Calculated properties

formula & symmetry & system & theory & remark & result \\
\hline
CaTi2Ir2 & I4/mmm & - & DFT (r2SCAN) & - & resistivity times mean free path along worst axis 17.4 ×10⁻¹⁶ Ω m² \\
CrAlMgO$_{4}$ & Imma & - & hybrid DFT (HSE06) & - & electronic permittivity 3.43; refractive index 1.85; birefringence 0.112; reflectance below the gap 0.089; electronic polarisability 7.41 Å³ per formula unit \\
orthorhombic germanium selenide & - & P = 2 GPa & N12 & doubtful: it includes the strain energy of another functional's geometry & enthalpy relative to the rocksalt structure -32.10 meV/atom \\
Ir2ZrIn & I4/mmm & - & DFT (r2SCAN) & - & field gradient Vzz (Zr) -1.61 ×10²¹ V/m²; field gradient's asymmetry (Zr) 0.00; quadrupole coupling size (Zr) 6.86 MHz; highest NQR line (Zr) 2.06 MHz; field gradient Vzz (In) 1.34 ×10²¹ V/m²; field gradient's asymmetry (In) 0.00 \\
BeLiRbH$_{4}$ & P2$_{1}$/m & - & DFT (r2SCAN) & - & volume 12.4 Å³ per atom \\
Al$_{4}$AuAg$_{3}$Sr$_{2}$ & P$\bar{4}$m2 & - & DFT (r2SCAN) & - & colour CIELAB (L*) 87; colour CIELAB (a*) -2; colour CIELAB (b*) 5; colour CIELAB (C*) 6 \\
B$_{5}$PAs$_{3}$Sb & R3m & biaxially strained by +1% in the (0001) plane & DFT (r2SCAN) & - & strain normal to the (0001) plane -0.219 % \\
thallium bismuth sulfide & R$\bar{3}$m & Cr$_{\mathrm{Bi}}$, growth conditions giving the lowest defect formation energy & r2SCAN+rVV10 with HSE06 band edges & - & formation energy with Fermi level at valence band top (charge +2) 1.48 eV; formation energy with Fermi level at valence band top (charge +1) 1.05 eV; formation energy with Fermi level at valence band top (charge 0) 0.66 eV; formation energy with Fermi level at valence band top (charge -1) 1.69 eV \\
selenium dioxide & P4$_{1}$2$_{1}$2 & - & r2SCAN + SOC & - & valence spin splitting 0.00 meV; conduction spin splitting 78 meV \\
Zr3N2 & R-3m & - & DFT (r2SCAN) & - & bulk modulus 196 GPa \\
La3RhSn2 & Pnma & - & DFT (r2SCAN) & - & plasma frequency 0.75 eV; rms Fermi velocity 2.29 ×10⁵ m/s; resistivity times mean free path 212 ×10⁻¹⁶ Ω m²; lowest plasma frequency 0.46 eV; highest plasma frequency 1.00 eV; resistivity times mean free path along best axis 131 ×10⁻¹⁶ Ω m² \\
W$_{3}$SiN$_{6}$ & P31m & - & DFT (r2SCAN) & - & energy of formation -0.72 eV per atom \\